DFT results

tetragonal magnesium platinum germanide MgPt7Ge2 [#139] / r2SCAN meta-GGA / volume of the unit cell 320.8 Å³ / number of formula units Z 2
monoclinic GePdSi2Sr [#5] / PET-MAD-S 1.6 (machine-learned potential) / volume of the unit cell (10 atoms) 192.1 Å³
trigonal Ge4SiSn7 [#156] / r2SCAN meta-GGA / volume of the unit cell (12 atoms) 356.4 Å³
rhombohedral FLaO / DFT (PBEsol) / volume of the unit cell (hexagonal axes, 18 atoms) 279.3 Å³ / volume per atom 15.52 Å³
monoclinic BH2O5V [#9] / r2SCAN meta-GGA / volume of the unit cell 313.2 Å³ / number of atoms in the cell 36 / volume per atom 8.700 Å³
hexagonal magnesium hafnium sulfide MgHfS2 [#194] / r2SCAN+rVV10 / volume of the unit cell 136.6 Å³ / number of formula units Z 2
NiAs2S4 [Pnma] / r2SCAN+rVV10 / volume of the unit cell (Z = 4) 537.6 Å³
bcc Fe / DFT (PBE) / volume of the unit cell (2 atoms) 22.89 Å³
trigonal vanadium tin platinum sulfide V2SnPtS8 [#156] / rVV10 / volume of the unit cell (12 atoms) 238.8 Å³
Rb2MgGeCl6 [Pmc21] / r2SCAN+rVV10 / volume of the unit cell 532.4 Å³ / number of atoms in the cell 20
trigonal GaHfO6Sb [#150] / r2SCAN+rVV10 / volume of the unit cell 301.9 Å³ / number of atoms in the cell 27
CsCl-type RuZr / DFT (PBEsol) / volume of the unit cell 33.72 Å³ / number of atoms in the cell 2 / volume per atom 16.86 Å³
MgI2 [R-3m] / r2SCAN+D3(BJ) / volume of the unit cell (hexagonal axes, Z = 3) 310.4 Å³
monoclinic Hf4K2Mo3O24Si3 [#5] / r2SCAN meta-GGA / volume of the unit cell (72 atoms) 1193 Å³ / volume per atom 16.57 Å³
tetragonal potassium lanthanum zirconium oxide KLaZr2O6 [#123] / SevenNet-0 (machine-learned potential) / volume of the unit cell 145.9 Å³ / number of atoms in the cell 10 / volume per atom 14.59 Å³
rhombohedral bismuth lead tin oxide Bi2PbSnO6 [#148] / DFT (PBEsol) / volume of the unit cell (hexagonal axes, Z = 3) 487.1 Å³ / volume per atom 16.24 Å³